crystal	space group	case	functional	remark	result	experimental value
monoclinic Np2MgCa3N6	C2/m	-	DFT (r2SCAN)	-	mean electron mass 0.85 electron masses	-
K6MgO4	P63mc	(11-20) surface, ending in K over KO	DFT (r2SCAN)	The ionisation energy lies outside the usual range, so it may be wrong	tensile surface stress averaged over directions 0.1 N/m	-
trigonal InSiSe3	P-31m	-	GW (G₀W₀@r2SCAN)	-	calculated band gap 1.87 eV	-
monoclinic Ca5BaTe6	C2/m	lanthanum on the calcium site, Wyckoff site 4g, x = 0, y = 0.33, z = 0	DD-RSH-CAM	further charges may be stable	transition level above valence band (+1/0) 2.42 eV; transition level below conduction band (+1/0) 0.26 eV	-
Cs3RbSn4Bi2Sb2	Cm	1 + 1 superlattice	MACE-MPA-0 (machine-learned potential)	-	bulk modulus 17 GPa	-
tetragonal tin diselenide (SnSe2)	I-42d	-	r2SCAN+rVV10	-	energy above hull 67 meV/atom; cohesive energy 3.33 eV/atom; density 5.03 g/cm³; formation energy with spin-orbit coupling -0.374 eV/atom	SnSe2 (P-3m1): cohesive energy = 3.03 eV per atom (heats of formation), formation enthalpy = -124.7 kJ/mol (298 K); SnSe2 (trigonal, P-3m1): density = 6.01 g/cm³
orthorhombic Ga2Te2S	Imm2	electrons in the conduction band	r2SCAN + spin-orbit coupling	-	Seebeck coefficient at 300 K (doping 1e+18 per cm³) -441 μV/K; Seebeck coefficient at 300 K (doping 1e+19 per cm³) -249 μV/K; Seebeck coefficient at 300 K (doping 1e+20 per cm³) -102 μV/K; Seebeck coefficient at 300 K (doping 1e+21 per cm³) -54 μV/K	-
orthorhombic CrZrP	Pnma	(210) face, terminated by P over Zr	DFT (r2SCAN)	-	outer atoms move out from slab middle (P) -0.02 Å	-